According to DFT-HSE06, Ti2Pt6Cu3Ag in Cm has a unit cell volume of 346.3 Å³ and a number of atoms in the cell of 24.